Computed values

According to r2SCAN with spin–orbit coupling, electrons as charge carriers in scandium gallium oxide (ScGaO3) (space group C2/c, No. 15) has a peak thermoelectric power factor per relaxation time at 300 K of 5.5 ×10¹⁰ W/(m K² s), a peak thermoelectric power factor per relaxation time at 600 K of 14 ×10¹⁰ W/(m K² s) and a peak thermoelectric power factor per relaxation time at 900 K of 22 ×10¹⁰ W/(m K² s).
At the r2SCAN with spin–orbit coupling level, free holes in barium calcium bismuth oxide (Ba3CaBi2O9) (space group P-3m1, No. 164) (remark: The undoped crystal's own electrons and holes change the coefficient by 10 μV/K or more up to 10¹⁹ per cm³ at 600 K and up to 10²⁰ at 900 K, and the second set's often at heavier doping and lower temperature too. Those values, of which some even have their sign reversed, hang on the gap, and on giving electrons and holes the same relaxation time. r2SCAN usually makes a gap too narrow. HSE06 gives these bands a gap of 1.38 eV) shows a peak thermoelectric power factor per relaxation time at 300 K of 29 ×10¹⁰ W/(m K² s), a peak thermoelectric power factor per relaxation time at 600 K of 46 ×10¹⁰ W/(m K² s) and a peak thermoelectric power factor per relaxation time at 900 K of 54 ×10¹⁰ W/(m K² s).